## Mg2SSe (I-42d)
GGA-PBEsol results
volume of the unit cell: 388.2 Å³
number of formula units Z: 4

## ZrSc5VTe2 (Amm2)
DFT-LDA results
conventional cell volume (Z = 2): 378.1 Å³
volume per atom: 21.01 Å³

## demicheleite-(I) (BiSI)
PBE+D3(BJ) results
unit cell volume (12 atoms): 358.2 Å³

## TaZr4Zn3 (No. 123)
GGA-PBEsol results
unit cell volume: 147.3 Å³
number of formula units Z: 1